DFT results

* Ge₂Ga₂O₅ (space group P3̄m1, #164): LDA volume of the unit cell (9 atoms) 102.1 Å³, volume per atom 11.34 Å³
* NbLu₃O₇ (space group Cmcm, #63): PBE volume of the conventional unit cell 551.9 Å³, number of atoms in the cell 44
* ordered PbMgSe₀.₅S₀.₅Te (space group Pm, #6): PBEsol unit cell volume 210.4 Å³, number of atoms in the cell 8, volume per atom 26.30 Å³
* Mo₄FeCr₇V₂Ta₂ (space group I4̄2m, #121): PBEsol cell volume V 421.5 Å³, number of atoms in the cell 32, volume per atom 13.17 Å³
* Ni₂Pd₂Pt₅FeCoMn (space group Pm, #6): MACE-MPA-0 (machine-learned potential) unit cell volume 170.1 Å³, number of atoms in the cell 12, volume per atom 14.18 Å³
* Y3ZnIn2Al3 (space group P-62m): PBEsol unit cell volume (9 atoms) 194.7 Å³, volume per atom 21.64 Å³
* K2PtF4 (space group I4/mmm): PBEsol conventional cell volume 249.8 Å³, number of formula units Z 2
* RuInF₆ (space group C2/m, #12): r2SCAN+rVV10 unit cell volume 209.3 Å³, number of atoms in the cell 16, volume per atom 13.08 Å³
* RhHf₅Sb₂ (space group I4/mcm, #140): r2SCAN unit cell volume 663.4 Å³, number of atoms in the cell 32, volume per atom 20.73 Å³
* SnInTe (space group P3̄m1, #164): r2SCAN+rVV10 cell volume V 215.4 Å³, number of atoms in the cell 6
* Ba3CdSn2O8 (space group Pm): PBEsol cell volume (Z = 1) 223.1 Å³
* TaCuF₈ (space group P2₁/c, #14): r2SCAN+rVV10 unit cell volume (Z = 4) 517.6 Å³
* Bi₂La₅Sb₂ (space group Cmce, #64): r2SCAN+rVV10 cell volume V (36 atoms) 1217 Å³, volume per atom 33.80 Å³
* Co₂Ca₂O₅ (space group Pbam, #55): MACE-MPA-0 (machine-learned potential) (remark: doubtful: it relaxed to a cell whose proportions differ from the given one's by over 8%) unit-cell volume (18 atoms) 213.6 Å³
* Heusler InPd₂Lu: LAK unit cell volume 314.7 Å³, number of formula units Z 4
* ThMnKS₃ (space group Cmcm, #63): r2SCAN+rVV10 unit cell volume 604.6 Å³, number of formula units Z 4
* Na₄BN₂Cl (space group P4/mmm, #123): PET-OMat-S (machine-learned potential) unit cell volume (Z = 1) 209.5 Å³
* Ir₂PbS₆ (space group P3̄1m, #162): SevenNet-l3i5 (machine-learned potential) cell volume V (Z = 1) 194.7 Å³
* Re₂YGeC (space group Cmcm, #63): MACE-MPA-0 (machine-learned potential) volume of the conventional unit cell (Z = 4) 324.2 Å³
* Pt3Au (space group Pm-3m): PBEsol cell volume V (4 atoms) 61.79 Å³
* Nb₂HfPb₃O₉ (space group Cmmm, #65): MACE-MPA-0 (machine-learned potential) unit-cell volume (Z = 2) 422.7 Å³
* LaTlO₂ (space group P3̄m1, #164): r2SCAN volume of the conventional unit cell 157.5 Å³, number of formula units Z 2
* HgCdSTe (space group P3m1, #156): Stillinger-Weber (force field) unit cell volume 116.0 Å³, number of formula units Z 1, volume per atom 28.99 Å³
* IrSe₂ (space group P4₂/mnm, #136): r2SCAN unit cell volume (Z = 2) 124.5 Å³, volume per atom 20.75 Å³